crystal & symmetry & theory & mean Bader charge (Ce) [e] & mean Bader charge (Cm) [e] & mean Bader charge (Zr) [e] & mean Bader charge (O) [e] \\
\hline
orthorhombic CeCmZr$_2$O$_7$ & Imma, No. 74 & r2SCAN+U & 2.16 & 2.16 & 2.68 & -1.38 \\